Calculated properties

Al1 Ca3 N3 [P21/c, #14] | DFT-HSE06 | calculated E_g^dir: 3.77 eV
Cd1 F6 Ni1 Rb2 [Fm-3m, #225] | r²SCAN+U | calculated E_g^dir: 4.30 eV
P4 Si3 [P21/m, #11] | DFT-HSE06 | calculated E_g^dir: 1.47 eV
Ba4 Ir2 O10 Rh1 [Cmc21, #36] | DFT-HSE06 | calculated E_g^dir: 1.30 eV
C2H3ClOS [Pnma] | DFT-HSE06 | calculated E_g^dir: 5.09 eV | calculated band gap in the presence of spin-orbit coupling: 5.09 eV
C4 Cs1 F9 O3 S1 [P21, #4] | DFT-HSE06 | calculated E_g^dir: 7.58 eV | calculated band gap in the presence of spin-orbit coupling: 7.58 eV
C13H18N6O [P-1, #2] | DFT-HSE06 | calculated E_g^dir: 3.91 eV | calculated band gap in the presence of spin-orbit coupling: 3.90 eV
Ag1 Ga5 Se8 [P-42m, #111] | DFT-HSE06 | calculated E_g^dir: 1.69 eV | calculated band gap in the presence of spin-orbit coupling: 1.48 eV
PdS2O7 (palladium(II) disulfate) [P-4n2, #118] | DFT-HSE06 | calculated E_g^dir: 1.58 eV | calculated band gap in the presence of spin-orbit coupling: 1.51 eV
Ca1 Mg5 Sb4 [P-3m1, #164] | GW (G0W0 from r²SCAN) | calculated E_g^dir: 2.21 eV | Z factor at the valence band edge: 0.77 | quasiparticle renormalization factor Z at the CBM: 0.78 | calculated band gap in the presence of spin-orbit coupling: 1.04 eV | calculated direct band gap with SOC: 2.16 eV
Br1 Cl4 Ga1 Mn1 [C2/m, #12] | DFT-HSE06 | calculated E_g^dir: 4.40 eV
C1 La2 N6 Si4 [Pnma, #62] | DFT-HSE06 | calculated E_g^dir: 3.37 eV | calculated band gap in the presence of spin-orbit coupling: 3.37 eV
Al1 Nb2 Sc1 Te6 [Imm2, #44] | r²SCAN+rVV10 | calculated E_g^dir: 0.44 eV
Cu5 O10 P2 [P-1, #2] | DFT-HSE06 | calculated E_g^dir: 3.47 eV
Li3Ce3HfS8 [R-3m] | DFT-HSE06 | calculated E_g^dir: 2.54 eV
Cs1 Nb1 Np1 O6 [Imma, #74] | r²SCAN+U | calculated E_g^dir: 2.26 eV | calculated band gap in the presence of spin-orbit coupling: 1.94 eV
Cs3Ac2NpTe6 [C2/m] | DFT-HSE06 | calculated E_g^dir: 2.37 eV
Rb3TiSe3 [C2/m] | r²SCAN+rVV10 | calculated E_g^dir: 0.77 eV
Ga2 Se5 [C2/m, #12] | GW (G0W0 from r²SCAN) | calculated E_g^dir: 2.37 eV | Z factor at the valence band edge: 0.75 | quasiparticle renormalization factor Z at the CBM: 0.77 | calculated band gap in the presence of spin-orbit coupling: 1.97 eV | calculated direct band gap with SOC: 2.34 eV
KTeF5 [Pbcm] | DFT-HSE06 | calculated E_g^dir: 7.01 eV | calculated band gap in the presence of spin-orbit coupling: 6.79 eV | calculated direct band gap with SOC: 6.92 eV
Cl6 Cs2 In1 K1 [Fm-3m, #225] | DFT-HSE06 | calculated E_g^dir: 5.18 eV | calculated band gap in the presence of spin-orbit coupling: 5.16 eV
anti-K2NiF4-type K4OBr2 | r²SCAN+rVV10 | calculated E_g^dir: 1.31 eV
VWO4 [I41md] | GW (G0W0 from HSE06) | calculated E_g^dir: 1.33 eV | energy separation between the spin-up and spin-down valence band maxima: 2.52 eV | magnitude of the conduction-band-edge exchange splitting: 0.51 eV | Z factor at the valence band edge: 0.78 | quasiparticle renormalization factor Z at the CBM: 0.78
CdAl2O4 [R-3] | DFT-HSE06 | calculated E_g^dir: 4.55 eV